DFT results

alpha-NaFeO2-type KCeS<sub>2</sub>; r2SCAN+rVV10; Bader partial charge averaged over K sites: 0.81 e; Bader partial charge averaged over Ce sites: 1.88 e; Bader partial charge averaged over S sites: -1.34 e
YIrF7 (space group P21/c); r2SCAN meta-GGA; net magnetic moment μ: 0.0 μ_B/atom
C<sub>6</sub>H<sub>6</sub>CdINO<sub>3</sub> (space group P-1), holes in the valence band; HSE06 + SOC (remark: The holes are so heavy that they may hop rather than move in bands, which the calculation assumes); thermopower at 300 K for a doping level of 1e+18 cm⁻³: 720 μV K⁻¹; thermopower at 300 K for a doping level of 1e+19 cm⁻³: 522 μV K⁻¹; thermopower at 300 K for a doping level of 1e+20 cm⁻³: 322 μV K⁻¹; thermopower at 300 K for a doping level of 1e+21 cm⁻³: 108 μV K⁻¹
BaCuSbSe<sub>3</sub> (0 1 0) (space group P2<sub>1</sub>/m), film 8.2 angstroms in thickness; HSE06 hybrid DFT; surface electron affinity χ: 2.8 eV
Ba<sub>2</sub>TiSnO<sub>6</sub> (2 1 0) (space group Fm-3m); r2SCAN meta-GGA; γ<sub>surf</sub>: 1.2 J m-2
calcium metavanadate (CaV<sub>2</sub>O<sub>6</sub>) (space group P-31m); r2SCAN shifted to the HSE06 gap; ordinary-ray index of refraction at a wavelength of 589 nm: 2.76; refractive index n<sub>c</sub> at 589 nm: 2.37
Ba2ZnTeO6 (space group R-3m); r2SCAN meta-GGA (remark: has imaginary modes); ε<sub>inf</sub>: 3.95; optical index n: 1.99; birefringence Δn: 0.012; below-gap reflectance: 0.109; electronic polarizability α<sub>e</sub>: 16.7 Å³ per formula unit; highest polar LO phonon frequency: 752 cm^-1
magnesium fluosilicate (MgSiF<sub>6</sub>) (space group R-3), conduction-band electrons; HSE06 + SOC; thermopower at 300 K for a doping level of 1e+18 cm⁻³: -419 μV K⁻¹; thermopower at 300 K for a doping level of 1e+19 cm⁻³: -227 μV K⁻¹; thermopower at 300 K for a doping level of 1e+20 cm⁻³: -76 μV K⁻¹
La3RuAl (space group P-1), 99Ru Mössbauer spectrum; r2SCAN meta-GGA; δ<sub>IS</sub> (Ru, rel. to Ru metal): 0.06 mm/s; Mössbauer quadrupole coupling of ruthenium: -0.92 mm/s; electric field gradient V<sub>zz</sub> at Ru: -11.9 ×10²¹ V/m²; Ru quadrupolar asymmetry parameter η<sub>Q</sub>: 0.70
SrCu<sub>2</sub>Sn<sub>2</sub> (space group C2/m); the RPA on the bulk modulus (on r2SCAN's orbitals); B<sub>RPA</sub>: 62 GPa
Ga<sub>4</sub>AlBN<sub>6</sub> (space group R3); r2SCAN meta-GGA; theoretical minimum direct band gap: 3.162 eV
YCuZn (space group Pnma); r2SCAN meta-GGA; absorptive part of the interband relative permittivity at 3 eV: 7.5; absorptive part of the interband relative permittivity at 5 eV: 5.2